Computed values

| Compound | Symmetry | Method | Remark | net magnetic moment [μB per formula unit] |
|---|---|---|---|---|
| CoCu | C2 | WC | another spin order may be lower | 1.62 |
| rhombohedral CoNi<sub>2</sub>Pd<sub>3</sub> | R32 | rev-vdW-DF2 | another spin order may be lower | 4.30 |
| orthorhombic Ti<sub>12</sub>In<sub>3</sub>Ge | Pmmm | r2SCAN meta-GGA | - | 1.00 |
| orthorhombic Mn<sub>2</sub>Co<sub>3</sub>Si | Cmmm | r2SCAN meta-GGA | - | 9.13 |
| monoclinic Ta<sub>2</sub>TiVO<sub>8</sub> | Cm | rev-vdW-DF2 | another spin order may be lower | 2.41 |
| monoclinic Cu<sub>3</sub>O<sub>2</sub>(SO<sub>4</sub>) | P2<sub>1</sub> | r2SCAN+U | - | 0.00 |
| ScHf2NbCo8 | R3m | r2SCAN meta-GGA | - | 8.55 |
| tetragonal FeZn<sub>2</sub>Cu | P4/mmm | TM | other calculations of this phase find no net moment | 2.09 |